Computed values

SnHgAg2S4 in I-42m | DFT-LDA | unit cell volume: 372.3 Å³ | number of formula units Z: 2 | volume per atom: 23.27 Å³
Ta3NbNi8Cu4 in Fmm2 | DFT (PBEsol) | cell volume V: 781.7 Å³ | number of atoms in the cell: 64
NpHgRb2Br6 in R-3 | r2SCAN+rVV10 | cell volume V (hexagonal axes): 1126 Å³ | number of formula units Z: 3
CaSeO4 in I41/a | HSE06+D3 | unit cell volume (Z = 4): 290.4 Å³